Formula & Symmetry & Functional & Result \\
\hline
NaTaWB$_6$ & #160 & DFT (r2SCAN) & theoretical band gap 0.00 eV \\
PaScC2 & I41/amd & DFT (r2SCAN) & density 8.27 g/cm³; energy above competing phases -32 meV/atom; cohesive energy 7.02 eV/atom; states at Fermi level 0.16 per eV per atom \\